DFT results

## Al2InGa3N3Sb3 (space group P31m)
DFT-LDA results
volume of the unit cell: 230.3 Å³
number of atoms in the cell: 12

## InAlPSb (space group P3m1)
DFT (PBEsol) results
volume of the unit cell: 108.9 Å³
number of formula units Z: 1